DFT results

V4NiPd (Cmmm) / r²SCAN+rVV10 / formation enthalpy: -0.15 eV atom⁻¹
GaAl3BN5 (Cm) / DFT-PBEsol / formation enthalpy: -1.14 eV atom⁻¹